Simulation summary

Formula	Symmetry	Case	Method	Remark	Formation energy [eV]
tetragonal Ir<sub>3</sub>Pt	P4/mmm, No. 123	neutral V<sub>Pt</sub>, supercell of 48 atoms, under iridium-rich conditions	TM	doubtful: it includes the strain energy of another functional's geometry	2.07
NbMnCoGa	F-43m	neutral Ga vacancy, 32-atom cell, from the pure elements	SevenNet-l3i5 (machine-learned potential)	-	2.30
orthorhombic AgTlS	Pnma, No. 62	neutral Tl<sub>i</sub>, 24-atom simulation cell, with respect to the elemental phases	DFT (LDA)	doubtful: it includes the strain energy of another functional's geometry	0.67
trigonal ordered Ga<sub>2.5</sub>Al<sub>1.5</sub>N<sub>3</sub>As	P3m1, No. 156	neutral As<sub>Ga</sub> (site 5 of 5), 48-atom simulation cell, with respect to the elemental phases	DFT (LDA)	doubtful: it includes the strain energy of another functional's geometry	2.74
LuCu2O4	I41/a	neutral Lu vacancy, 28-atom cell, from the pure elements	DFT-PBEsol	doubtful	10.47
tetragonal MgTi<sub>2</sub>Rh<sub>3</sub>	P4/mmm, No. 123	neutral B<sub>i</sub>, 24-atom simulation cell, with respect to the elemental phases	MACE-MPA-0 (machine-learned potential)	-	1.59
NaCaLuH6	P-6	neutral H vacancy (10-fold site), 27-atom cell, from the pure elements	hybrid DFT (HSE06)	-	1.37
TmNiC2	Amm2	neutral C vacancy, C-rich	DFT (r2SCAN)	-	1.81
TaW2	I4/mmm	neutral W vacancy, 27-atom cell, W-rich	OFR2	doubtful: it includes the strain energy of another functional's geometry	4.07
cubic Ni<sub>2</sub>ZrSn	Fm-3m, No. 225	neutral V<sub>Zr</sub>, in the zirconium-rich limit	DFT (r2SCAN)	-	1.79
tetragonal Mg<sub>4</sub>IrCu<sub>3</sub>	P4/mmm, No. 123	neutral V<sub>Ir</sub>, 32-atom simulation cell, with respect to the elemental phases	DFT (r2SCAN)	-	0.96
trigonal Sc<sub>3</sub>Cu<sub>2</sub>Zn	P-3m1, No. 164	neutral V<sub>Cu</sub> (site 3 of 3), 36-atom simulation cell, with respect to the elemental phases	DFT (r2SCAN)	-	1.36
YPtPdIn	P63mc	neutral Pd vacancy, 32-atom cell, from the pure elements	hybrid DFT (HSE06)	doubtful: it includes the strain energy of another functional's geometry	1.78
SrPtAu11	P-1	neutral Au vacancy (site 7 of 7), 26-atom cell, from the pure elements	hybrid DFT (HSE06)	doubtful: it includes the strain energy of another functional's geometry	0.41
rhombohedral GeBi<sub>2</sub>Se<sub>4</sub>	R-3m, No. 166	neutral Se<sub>Bi</sub>, biaxial ε<sub>∥</sub> = +0.8%, (0001) plane in the ordered lattice's basis, cell size 28 atoms, μ<sub>i</sub> at pure-element values	DFT (r2SCAN)	doubtful: it includes the strain energy of another functional's geometry	-0.82
Pd2Te3	R-3m	neutral Te-on-Pd antisite, 35-atom cell, Te-rich	r²SCAN+SOC	doubtful: it includes the strain energy of another functional's geometry	0.22
rhombohedral HfGe<sub>2</sub>Si<sub>3</sub>N<sub>8</sub>	R-3m, No. 166	neutral N<sub>i</sub>, 28-atom simulation cell, with respect to the elemental phases	revTPSS	doubtful: it includes the strain energy of another functional's geometry	3.61
orthorhombic La<sub>3</sub>Ni<sub>2</sub>O<sub>7</sub>	Cmcm, No. 63	neutral V<sub>Ni</sub>, in the nickel-rich limit	r²SCAN+U	-	2.79
RhCu2Zn5	C2/m	neutral Zn-on-Rh antisite, 32-atom cell, from the pure elements	hybrid DFT (HSE06)	doubtful: it includes the strain energy of another functional's geometry	2.04
tetragonal Hf<sub>5</sub>Si<sub>4</sub>	P4<sub>1</sub>2<sub>1</sub>2, No. 92	neutral V<sub>Hf</sub>, lattice site 4a (0.17 0.17 0), μ_Hf at the Hf-rich limit	DFT (r2SCAN)	-	3.08
tetragonal Y<sub>2</sub>Co<sub>4</sub>Si<sub>3</sub>P	P4mm, No. 99	neutral V<sub>Si</sub> (site 3 of 3), 40-atom simulation cell, with respect to the elemental phases	DFT-PBEsol	-	3.71
CaCu4Al8	I4/mmm	neutral Ca vacancy, Ca-rich	DFT (r2SCAN)	-	2.11
tetragonal Y<sub>2</sub>Ni<sub>4</sub>CuP<sub>3</sub>	P-4m2, No. 115	neutral V<sub>Cu</sub>, 40-atom simulation cell, with respect to the elemental phases	MACE-MPA-0 (machine-learned potential)	-	-0.43
tetragonal ScCoC<sub>2</sub>	P4/nmm, No. 129	neutral V<sub>C</sub>, in the carbon-rich limit	DFT (r2SCAN)	-	0.53
tetragonal MgZr<sub>2</sub>Ti	P4/mmm, No. 123	neutral Ti<sub>i</sub>, 36-atom simulation cell, with respect to the elemental phases	r²SCAN+D3(BJ)	doubtful: it includes the strain energy of another functional's geometry	1.89
orthorhombic BaSi	Cmcm, No. 63	neutral V<sub>Ba</sub>, in the barium-rich limit	DFT (r2SCAN)	-	1.99
trigonal PbSi<sub>2</sub>C<sub>3</sub>	P3m1, No. 156	neutral V<sub>Si</sub> (site 1 of 4), 36-atom simulation cell, with respect to the elemental phases	PBEsol+D3(BJ)	doubtful: it includes the strain energy of another functional's geometry	2.71
tetragonal Ti<sub>3</sub>MnRh<sub>4</sub>	P4/mmm, No. 123	neutral V<sub>Ti</sub> (next to 4 Mn, 8 Rh and 2 Ti), 32-atom simulation cell, with respect to the elemental phases	DFT (r2SCAN)	not the ground state; doubtful: it includes the strain energy of another functional's geometry	2.19
LaTl5S4	P-1	neutral S vacancy (next to 2 La and 4 Tl), 30-atom cell, from the pure elements	hybrid DFT (HSE06)	doubtful: it includes the strain energy of another functional's geometry	3.11
tetragonal La<sub>2</sub>Zn<sub>3</sub>InAl<sub>4</sub>	P-4m2, No. 115	neutral In<sub>La</sub>, 30-atom simulation cell, with respect to the elemental phases	PET-MAD-S 1.6 (machine-learned potential)	-	3.51
rhombohedral Ba<sub>2</sub>CaB<sub>6</sub>O<sub>12</sub>	R-3, No. 148	neutral V<sub>B</sub>, in the boron-rich limit	DFT (r2SCAN)	-	9.13
hexagonal ErMgAu	P-62m, No. 189	neutral V<sub>Mg</sub>, in the magnesium-rich limit	DFT (r2SCAN)	-	1.55